At the DFT-r2SCAN level, Cu2ZnHfS4 in I-42m shows an atomization energy per atom with SOC of 4.32 eV atom⁻¹. At the DFT-r2SCAN level, Ca2HfS4 in Pbam shows an atomization energy per atom with SOC of 5.29 eV atom⁻¹. According to DFT-r2SCAN, K3NaHf2O6 in C2/m has an atomization energy per atom with SOC of 5.50 eV atom⁻¹. According to DFT-r2SCAN, ZnIrTaO6 in P4_2nm has an atomization energy per atom with SOC of 5.45 eV atom⁻¹.